{"formula": "lanthanum magnesium arsenide (LaMg3As3)", "sg": "P6_3/mmc", "xc": "r2SCAN+rVV10", "incompressibility [GPa]": 59}
{"formula": "Ti2Ru3Sn intermetallic", "sg": "P4/mmm", "xc": "r2SCAN meta-GGA", "incompressibility [GPa]": 223}
{"formula": "PtPd4Cu3 intermetallic", "sg": "Pmmm", "xc": "PET-OMAD-S (machine-learned potential)", "incompressibility [GPa]": 187}
{"formula": "Ag3NbSeTe3", "sg": "R3m", "xc": "r2SCAN meta-GGA", "incompressibility [GPa]": 22}
{"formula": "Cu(AsF6)F", "sg": "Imma", "xc": "r2SCAN meta-GGA", "incompressibility [GPa]": 19}
{"formula": "Cr2CoNi5", "sg": "I4/mmm", "xc": "DFT (PBEsol)", "remark": "doubtful", "incompressibility [GPa]": 227}
{"formula": "Sr8Rh2Pd intermetallic", "sg": "P-1", "xc": "r2SCAN meta-GGA", "incompressibility [GPa]": 18}
{"formula": "barium iron niobium oxide (Ba3FeNb2O9)", "sg": "P-3m1", "xc": "MACE-MPA-0 (machine-learned potential)", "incompressibility [GPa]": 117}